First-principles data

Ba₃SrAg [Cm, #8] by r²SCAN -> crystallographic density Dx 3.95 g/cm^3
Tb2Os3Si5 [P4/mnc] by r²SCAN -> crystallographic density Dx 10.5 g/cm^3
Tl₂Zr₃Se₆ [C2/m, #12] by r²SCAN -> crystallographic density Dx 6.35 g/cm^3, energy relative to competing phases 16 meV per atom, crystal binding energy relative to isolated atoms 4.61 eV/atom, DOS at the Fermi level 0.41 per eV per atom
zinc-blende ZnS [F4̄3m, #216] by r²SCAN -> crystallographic density Dx 4.13 g/cm^3, energy relative to competing phases -599 meV per atom, crystal binding energy relative to isolated atoms 3.19 eV/atom; vs lab value: density 4.088 g/cm³ (cubic, single crystal, 298 K), cohesive energy 3.17 eV per atom (β, 298 K)
Ag₂Zn₂In₂Te₃Se₃ [P1, #1] by r²SCAN -> crystallographic density Dx 5.692 g/cm^3, mean nearest-neighbour (NN) spacing 2.562 angstrom, a-axis length 7.495 angstrom, lattice parameter b 7.547 angstrom, unit-cell parameter c 7.564 angstrom, average distance d_avg from Te to the 4 nearest atoms 2.720 angstrom
BaFe4O7 [P63/m] by r²SCAN -> crystallographic density Dx 4.99 g/cm^3, crystal binding energy relative to isolated atoms 5.36 eV/atom
CsSnSbTe₃ [P2₁/m, #11] by r2SCAN+rVV10 -> crystallographic density Dx 5.26 g/cm^3, energy relative to competing phases 6 meV per atom, crystal binding energy relative to isolated atoms 2.95 eV/atom
RbScTe₂ [R3̄m, #166], no spin by r2SCAN+rVV10 -> crystallographic density Dx 4.74 g/cm^3, crystal binding energy relative to isolated atoms 3.97 eV/atom